Computed values

r2SCAN+U gives F4 Li2 Ni1 [#55] a heat of formation of -2.79 eV per atom. PET-OMAD-S (machine-learned potential) predicts that Al3 Ba3 Ge2 H3 Si1 [#146] has a heat of formation of -0.53 eV per atom. r2SCAN predicts that double perovskite La$_2$ZnTiO$_6$ has a bulk modulus B of 165 GPa. r2SCAN gives H2 Li2 Pd1 Pt1 [#65] a cell volume per atom of 9.8 A^3/atom. PBEsol on HSE06 bands + spin-orbit coupling gives tetragonal PbTiO$_3$ [#99] (-1% biaxial strain in the (001) plane) a one-third of the trace of the hole mobility tensor at 300 K of 68.23 cm²/(V s), an average hole drift mobility in the plane of strain at 300 K of 85.73 cm²/(V s) and a hole mobility μ$_⊥$ at 300 K (perpendicular to the strain plane) of 33.23 cm²/(V s). PBEsol predicts that Pb2 S3 Sn1 [#164] has an elastic modulus C$_{44}$ of 51.60 GPa, a Poisson's ratio (Voigt–Reuss–Hill average) of 0.266, a v$_L$ (polycrystal) of 3.870 km s⁻¹, a polycrystalline transverse sound velocity of 2.187 km s⁻¹ and a Debye temperature (elastic) of 247.5 K. r2SCAN+U gives Cs2 F6 Mn1 Mo1 [#13] a cell volume per atom of 20.2 A^3/atom. In experiments on Cu2 Ge1 Te3 (tetragonal), the density is 6.13 g/cm³ (X-ray density from measured cell). r2SCAN+rVV10 predicts that Cu2 Ge1 Te3 [#44] has a mass density of 6.11 g cm⁻³, a ΔE vs. competing phases of 15 meV per atom, an E$_{coh}$ of 3.40 eV per atom and a density of states at the Fermi energy of 0.15 per eV per atom. r2SCAN predicts that Cl1 Eu1 P1 Yb1 [#164] has a mass density of 6.32 g cm⁻³, a ΔE vs. competing phases of 42 meV per atom, an E$_{coh}$ of 4.11 eV per atom and a density of states at the Fermi energy of 0.61 per eV per atom. r2SCAN+U gives CuCrF6 [P21/c] a mass density of 4.18 g cm⁻³ and a ΔE vs. competing phases of 9 meV per atom. PBEsol with the coupling to phonons gives B2 Ge1 Sc2 [#65] a γ of 8.44 mJ/(mol K²). r2SCAN, of the electrons alone, at long wavelengths predicts that Li4 O5 U1 [#87] has an optical anisotropy Δn of 0.061 and a refractive index (RI) of 2.000.